{"compound": "W₄Mo glass", "method": "r²SCAN", "remark": "a learned potential made the glass; some cells are partly ordered; not converged", "thermopower at 300 K [μV/K]": 1.5}